Simulation summary

[r²SCAN+rVV10 shifted to the HSE06 gap] monoclinic Li(H2S)(SH) (C2/m, No. 12): lowest photon energy with direct absorption coefficient α_dir ≥ 1 μm⁻¹ = 5.20 eV, theoretical blueshift of the absorption onset from the bandgap = 0.09 eV, lowest photon energy with direct absorption coefficient α_dir ≥ 10 μm⁻¹ = 5.57 eV, α at 589 nm (direct transitions only) = 0.00 per μm, maximum theoretical PV efficiency for a 0.5-micrometer-thick absorber (direct absorption only) = 0.0 %
[r²SCAN+U+rVV10 shifted to the HSE06 gap] Tl2MnSnCl6 (R-3): lowest photon energy with direct absorption coefficient α_dir ≥ 1 μm⁻¹ = 3.74 eV, theoretical blueshift of the absorption onset from the bandgap = 0.41 eV, lowest photon energy with direct absorption coefficient α_dir ≥ 10 μm⁻¹ = 4.05 eV, α at 589 nm (direct transitions only) = 0.00 per μm, maximum theoretical PV efficiency for a 0.5-micrometer-thick absorber (direct absorption only) = 0.7 %